DFT results

Within r²SCAN, Pu3PO3 [R-3] is found to have an absolute value of the spin moment μ<sub>S</sub> at the Pu site (SOC included) of 4.08 Bohr magnetons, an absolute value of the spin moment μ<sub>S</sub> at the P site (SOC included) of 0.15 Bohr magnetons and a total m<sub>s</sub> (with SOC) of 14.55 μB per formula unit.
Within r²SCAN+U+rVV10, hexagonal Mn<sub>3</sub>Tl<sub>5</sub>Cl<sub>12</sub> [No. 189] is found to have an absolute value of the spin moment μ<sub>S</sub> at the Mn site (SOC included) of 4.44 Bohr magnetons and a total m<sub>s</sub> (with SOC) of 14.20 μB per formula unit.
rhombohedral RuFrCl<sub>6</sub> [No. 166] was studied in r²SCAN+rVV10, where its absolute value of the spin moment μ<sub>S</sub> at the Ru site (SOC included) equals 1.78 Bohr magnetons.
tetragonal Ag<sub>4</sub>TiHf [No. 123] was studied in r²SCAN, where its absolute value of the spin moment μ<sub>S</sub> at the Hf site (SOC included) equals 0.29 Bohr magnetons, its absolute value of the spin moment μ<sub>S</sub> at the Ti site (SOC included) equals 0.81 Bohr magnetons and its total m<sub>s</sub> (with SOC) equals 0.41 μB per formula unit.
Within r²SCAN, monoclinic HgNpP<sub>2</sub>O<sub>8</sub> [No. 12] is found to have an absolute value of the spin moment μ<sub>S</sub> at the Np site (SOC included) of 2.47 Bohr magnetons.
Within r²SCAN+U, Bi6NpO12 [R-3] is found to have an absolute value of the spin moment μ<sub>S</sub> at the Np site (SOC included) of 0.99 Bohr magnetons and a total m<sub>s</sub> (with SOC) of 0.95 μB per formula unit.
Within r²SCAN+rVV10, rhombohedral PuU<sub>3</sub>Rb<sub>4</sub>Se<sub>8</sub> [No. 166] is found to have an absolute value of the spin moment μ<sub>S</sub> at the U site (SOC included) of 2.50 Bohr magnetons, an absolute value of the spin moment μ<sub>S</sub> at the Pu site (SOC included) of 4.81 Bohr magnetons and a total m<sub>s</sub> (with SOC) of 13.52 μB per formula unit.
trigonal FeMgTeO<sub>6</sub> [No. 149] was studied in r²SCAN+U, where its absolute value of the spin moment μ<sub>S</sub> at the Fe site (SOC included) equals 3.36 Bohr magnetons.